Simulation summary

Compound, Space group, Method, Result
ScTi5, C2/c, r2SCAN, states at the Fermi level per eV per atom of its element (Sc 3d) 0.73; states at the Fermi level per eV per atom of its element (Ti 3d) 0.65
Mn2LaC3, "Cmcm, no. 63", r2SCAN, states at the Fermi level per eV per atom of its element (La 5d) 0.27; states at the Fermi level per eV per atom of its element (La 4f) 0.049; states at the Fermi level per eV per atom of its element (Mn 3d) 0.44; states at the Fermi level per eV per atom of its element (C 2p) 0.065
MoFr2I6, "Fm-3m, no. 225", r2SCAN+U+rVV10, states at the Fermi level per eV per atom of its element (Mo 4d) 0.53; states at the Fermi level per eV per atom of its element (I 5p) 1.78
KCuZrTe2Se, Cmcm, r2SCAN+rVV10, states at the Fermi level per eV per atom of its element (Cu 3d) 0.010; states at the Fermi level per eV per atom of its element (Zr 4d) 0.079; states at the Fermi level per eV per atom of its element (Te 5s) 0.00; states at the Fermi level per eV per atom of its element (Te 5p) 0.015; states at the Fermi level per eV per atom of its element (Se 4p) 0.011
Sc6SiAs2S3, "C2/m, no. 12", r2SCAN, states at the Fermi level per eV per atom of its element (Sc 3d) 0.47; states at the Fermi level per eV per atom of its element (Si 3p) 0.10; states at the Fermi level per eV per atom of its element (As 4s) 0.002; states at the Fermi level per eV per atom of its element (As 4p) 0.070; states at the Fermi level per eV per atom of its element (S 3p) 0.050
Mn7ZnN2, P4/mmm, r2SCAN, states at the Fermi level per eV per atom of its element (Mn 3d) 0.28; states at the Fermi level per eV per atom of its element (Zn 3d) 0.004; states at the Fermi level per eV per atom of its element (N 2p) 0.026
PtSrGe2, "Cmcm, no. 63", r2SCAN, states at the Fermi level per eV per atom of its element (Sr 4d) 0.35; states at the Fermi level per eV per atom of its element (Pt 5d) 0.32; states at the Fermi level per eV per atom of its element (Ge 4s) 0.070; states at the Fermi level per eV per atom of its element (Ge 4p) 0.39
In2CuPd4La, "R-3m, no. 166", r2SCAN, states at the Fermi level per eV per atom of its element (La 5d) 0.81; states at the Fermi level per eV per atom of its element (La 4f) 0.094; states at the Fermi level per eV per atom of its element (Pd 4d) 0.20; states at the Fermi level per eV per atom of its element (Cu 3d) 0.14; states at the Fermi level per eV per atom of its element (In 5s) 0.070; states at the Fermi level per eV per atom of its element (In 5p) 0.53
Ga9Rh3Zr2, "Cmcm, no. 63", r2SCAN, states at the Fermi level per eV per atom of its element (Zr 4d) 0.68; states at the Fermi level per eV per atom of its element (Rh 4d) 0.15; states at the Fermi level per eV per atom of its element (Ga 4s) 0.008; states at the Fermi level per eV per atom of its element (Ga 4p) 0.058
Au3Cu2Pd2, "C2/m, no. 12", r2SCAN, states at the Fermi level per eV per atom of its element (Pd 4d) 0.29; states at the Fermi level per eV per atom of its element (Cu 3d) 0.098; states at the Fermi level per eV per atom of its element (Au 5d) 0.086
Cu3Rh2Y, "P6/mmm, no. 191", r2SCAN, states at the Fermi level per eV per atom of its element (Y 4d) 0.57; states at the Fermi level per eV per atom of its element (Rh 4d) 1.48; states at the Fermi level per eV per atom of its element (Cu 3d) 0.23
FeMnV2, "P4/mmm, no. 123", r2SCAN, states at the Fermi level per eV per atom of its element (V 3d) 0.38; states at the Fermi level per eV per atom of its element (Mn 3d) 0.22; states at the Fermi level per eV per atom of its element (Fe 3d) 0.24